First-principles data

Compound	Space group	Functional	Result
Sr2CaAg3Bi4	P-4m2	r²SCAN+rVV10	small-sphere absorption in water over the 400–700 nm range 13 μm²/μm³; small-sphere absorption in water over the 700–1350 nm range 9.1 μm²/μm³
AuSe2	P21/m	r2SCAN	interband absorption onset energy 0.63 eV; solar absorptance of an opaque sample 54 %; light transmittance τ_v of a 10 nm layer 22 %; width of the energy range where the principal components of Re ε differ in sign 0.00 eV; absorptive part ε_2 of the interband dielectric function averaged from 800 to 2500 nm 9.7
RbCsSeO3	P-3m1	r2SCAN	shortest Se–O distance 1.70 Å; shortest Rb–O distance 2.81 Å; shortest Cs–O distance 3.29 Å
cubic InAgCs2Cl6	-	vdW-DF3-opt2	calculated smallest direct gap 0.84 eV
Ir2In2O7	Fd-3m	r2SCAN	shear elastic modulus 88.6 GPa; elastic modulus (E) 234 GPa; Poisson's ratio σ 0.32; crystal density 9.62 g/cm^3; inverse volume compressibility 217 GPa; universal anisotropy 0.13
CsAg2BiS3	P21/c	r²SCAN+rVV10	electron density-of-states effective mass 0.43 mₑ; effective density of states in the conduction band at 300 K 7.1e+18 cm^-3; energy offset of the second conduction band from the first 0.61 eV; hole effective mass m_h* 1.3 mₑ; effective hole mass for density of states calculations 3.4 mₑ; effective valence band density of states (300 K) 1.6e+20 cm^-3
In3Zr2Mg3	Pmmm	r2SCAN	Re(ε) at 633 nm 4.6; imaginary permittivity ε″ at 633 nm 20
MgCaSrSi2O7	P21	r2SCAN	shortest Si–O distance 1.60 Å; shortest Mg–O distance 1.93 Å; shortest Ca–O distance 2.39 Å; shortest Sr–O distance 2.54 Å